Computed values

We ran r2SCAN on Y2ZrO5 in Pnma and found that its mean Y on-site force constant is 235 N/m, its mean Zr on-site force constant is 359 N/m and its mean O on-site force constant is 184 N/m.

When ScRhZn3Cd in R3m is calculated with mBEEF, the harmonic average of the effective mass of holes over crystal directions is 0.146 m_0.

When conduction-band electrons in Ag2GaAlS4 in I-4 is calculated with HSE06+SOC, the Seebeck coefficient at 900 K and a carrier concentration of 1e+18 cm⁻³ is -446 μV/K, the Seebeck coefficient at 900 K and a carrier concentration of 1e+19 cm⁻³ is -253 μV/K and the Seebeck coefficient at 900 K and a carrier concentration of 1e+20 cm⁻³ is -95 μV/K.

We ran r2SCAN+rVV10 on amorphous (Si0.75Zr0.25)O2 (remark: a learned potential made the glass) and found that its κ_min (Cahill-Pohl, 300 K) is 0.94 W/m·K, its Cahill-Pohl minimum thermal conductivity at high temperature is 1.1 W/m·K, its longitudinal acoustic (LA) sound velocity v_LA is 5.27 km s⁻¹ and its transverse sound velocity v_t is 3.05 km s⁻¹.

We ran r2SCAN+rVV10 on a P2_13 PdGa(100)/Pm-3m TbZn(110) junction, fit 3 and found that its work of interfacial separation is 2.54 J m⁻², its shortest nearest-neighbor distance across the interface is 2.51 Å and its Φ(PdGa) − Φ(TbZn) is 0.829 eV.

When uranyl metaborate in C2/c is calculated with r2SCAN+rVV10, the mean Bader charge on uranium atoms is 3.12 e, the mean Bader charge on boron atoms is 2.44 e and the mean Bader charge on oxygen atoms is -1.33 e.

We ran rVV10 on C2H4N2NiO4 in P2_1/c (remark: not the ground state; doubtful) and found that its harmonic average of the effective mass of holes over crystal directions is 5.614 m_0.

We ran r2SCAN on zincblende cadmium(II) telluride and found that its theoretical density is 5.66 g/cc, its E_hull (compound itself excluded from the hull) is -336 meV atom⁻¹ and its E_coh is 2.24 eV per atom. When it is measured, the density is 5.8544 g/cm³ (cubic, single crystal, 298 K) and the cohesive energy is 2.2 eV per atom.

We ran HSE06 on CsNaPH in P3m1 and found that its volume is 28 Å^3/atom.

We ran r2SCAN+rVV10 on Zn2MnTe3 in Cc and found that its Zn 3d electron count per atom (filled states) is 10, its Zn 3d-band center vs. VBM (occupied states) is -6.79 eV, its Mn 3d electron count per atom (filled states) is 5.4, its Mn 3d-band center vs. VBM (occupied states) is -2.94 eV, its Te 5s electron count per atom (filled states) is 1.9 and its Te 5s-band center vs. VBM (occupied states) is -10.98 eV.

We ran r2SCAN on Ti4CrMn5 in P4/mmm and found that its formation enthalpy is -0.1 eV per atom.

When LuSbO4 in I4_1/amd is calculated with N12, the strong-absorption onset (α = 10 μm⁻¹) is 3.562 eV, the R(589 nm) is 13.42 %, the refractive index at 589 nm is 2.156, the Im(ñ) at 589 nm is 0.000, the refractive index at 193 nm is 2.326 and the Im(ñ) at 193 nm is 0.680.

We ran r2SCAN on Sc3Hf4N8 in C2/m and found that its interband imaginary permittivity ε″ at 0.5 eV is 0.28, its interband imaginary permittivity ε″ at 0.75 eV is 0.23, its interband imaginary permittivity ε″ at 1 eV is 0.19, its interband imaginary permittivity ε″ at 1.25 eV is 0.27, its interband imaginary permittivity ε″ at 1.5 eV is 0.44 and its interband imaginary permittivity ε″ at 2 eV is 0.93.

When the Ag_Mg defect in ordered MgTe0.5Se0.5 in R3m is calculated with the study of a defect (r2SCAN+rVV10, against HSE06's band edges, with one trapped carrier's self-interaction removed), the E_form (mid-gap Fermi level, growth conditions favoring the defect) is 0.66 eV.

We ran r2SCAN+SOC on conduction-band electrons in SrCa2As2 in P-3m1 and found that its Seebeck coefficient at 900 K and a carrier concentration of 1e+18 cm⁻³ is -718 μV/K, its Seebeck coefficient at 900 K and a carrier concentration of 1e+19 cm⁻³ is -520 μV/K, its Seebeck coefficient at 900 K and a carrier concentration of 1e+20 cm⁻³ is -324 μV/K and its Seebeck coefficient at 900 K and a carrier concentration of 1e+21 cm⁻³ is -144 μV/K.

When the F_Se defect in ZnIn2Te3Se in P1 is calculated with HSE06, the (+/−) defect level above the top of the valence band is 1.03 eV and the (+/−) defect level below the bottom of the conduction band is 0.61 eV.